Crystal, Space group, Theory, Remark, Result
Ta7B2C6, Immm, r2SCAN, -, conventional cell volume 318.6 Å³; number of atoms in the cell 30
LuNiCd3, Pm-3m, PBE, -, conventional cell volume 303.0 Å³; number of formula units Z 3; volume per atom 20.20 Å³
YAu2P2, I4/mmm, PBE, -, conventional cell volume 189.1 Å³; number of formula units Z 2
FeRu4CoAl6, Amm2, PET-OMat-S (machine-learned potential), not the ground state, conventional cell volume 315.0 Å³; number of formula units Z 2
NbCoPtAl, No. 22, PBEsol, -, conventional cell volume (16 atoms) 227.6 Å³
Ba4CuO4, R-3m, r2SCAN, -, conventional cell volume (hexagonal axes) 661.2 Å³; number of formula units Z 3
Nd2GeS, No. 141, r2SCAN+rVV10, -, conventional cell volume 414.2 Å³; number of atoms in the cell 16
PdCd, No. 123, PBEsol, -, conventional cell volume (2 atoms) 33.11 Å³